Calculated properties

formula	space group	method	result
SnSi3	P-4m2, No. 115	HSE12	cell volume V 92.53 Å³; number of formula units Z 1; volume per atom 23.13 Å³
SnGe	P3m1, No. 156	PET-MAD-S 1.6 (machine-learned potential)	cell volume V 175.8 Å³; number of atoms in the cell 6
Pd2V	Immm, No. 71	vdW-DF3-opt2	cell volume V (Z = 2) 84.82 Å³; volume per atom 14.14 Å³
CoAsTe	Pmn21, No. 31	PBEsol	cell volume V (6 atoms) 107.3 Å³; volume per atom 17.89 Å³
GaInSc2S6	P-6m2, No. 187	MACE-MPA-0 (machine-learned potential)	cell volume V 222.7 Å³; number of atoms in the cell 10
UCu2Rb2S4	C2/m, No. 12	r2SCAN	cell volume V (18 atoms) 425.5 Å³
NdIr3B2	P6/mmm	r2SCAN	cell volume V (Z = 1) 82.20 Å³; volume per atom 13.70 Å³
Cu2Au7	P-62m, No. 189	EAM (force field)	cell volume V (Z = 1) 138.8 Å³
Hg4ZnSe5	R-3m	PBEsol	cell volume V (hexagonal axes, 30 atoms) 659.8 Å³
LiSbS	P21/m, No. 11	r2SCAN	cell volume V 140.8 Å³; number of atoms in the cell 6
SnAg3Pt4	I4/mmm, No. 139	HSE06	cell volume V 263.4 Å³; number of atoms in the cell 16
Zn2Hg2S2TeSe	Cm, No. 8	r2SCAN	cell volume V (16 atoms) 408.7 Å³; volume per atom 25.54 Å³
NaMgSc3F12	P3	r2SCAN	cell volume V 180.5 Å³; number of atoms in the cell 17
Au5Pt	Cmmm, No. 65	r2SCAN	cell volume V (12 atoms) 205.3 Å³
1T-niobium ditelluride	-	HSE06+D3(BJ)	cell volume V 71.82 Å³; number of atoms in the cell 3
MoSiGe	P3212, No. 153	LDA	cell volume V 123.9 Å³; number of atoms in the cell 9; volume per atom 13.77 Å³
RbSb2Se4	P-1	r2SCAN+rVV10	cell volume V (14 atoms) 418.3 Å³
CdLi2SiS2Se2	Cc, No. 9	r2SCAN	cell volume V 707.9 Å³; number of atoms in the cell 32; volume per atom 22.12 Å³
Y2Te5	Cmcm	HSE06	cell volume V (Z = 4) 842.0 Å³
Cs2TlAs	Amm2	MACE-MPA-0 (machine-learned potential)	cell volume V (Z = 2) 367.0 Å³
TiZrGe	P4/nmm, No. 129	r2SCAN	cell volume V 109.5 Å³; number of formula units Z 2; volume per atom 18.25 Å³
HoTl	Pm-3m	PBE	cell volume V 54.18 Å³; number of atoms in the cell 2; volume per atom 27.09 Å³
Ga5PSb4	R3m, No. 160	PET-OMAD-S (machine-learned potential)	cell volume V (hexagonal axes) 801.9 Å³; number of atoms in the cell 30
Pb3SnCo2	Fmm2, No. 42	LDA	cell volume V 451.0 Å³; number of formula units Z 4
platinum	I4/mmm, No. 139	HSE06	cell volume V (2 atoms) 30.58 Å³; volume per atom 15.29 Å³
NbMoSe3Te	Imm2	rev-vdW-DF2	cell volume V 538.0 Å³; number of atoms in the cell 24
LaLi2RbCl6	R-3, No. 148	PBEsol	cell volume V (hexagonal axes, Z = 3) 900.1 Å³
CoRu	P-3m1, No. 164	MACE-MPA-0 (machine-learned potential)	cell volume V (4 atoms) 50.49 Å³; volume per atom 12.62 Å³
Cd3HgSe4	P-4m2, No. 115	r2SCAN+rVV10	cell volume V (8 atoms) 228.3 Å³
Zn4AuPtLa2	Amm2, No. 38	SevenNet-l3i5 (machine-learned potential)	cell volume V 328.7 Å³; number of formula units Z 2
Sc6C2I11	P-1, No. 2	r2SCAN+rVV10	cell volume V (38 atoms) 1173 Å³
NiPtCo2Fe2	P4/mmm, No. 123	PBEsol	cell volume V (Z = 1) 70.04 Å³; volume per atom 11.67 Å³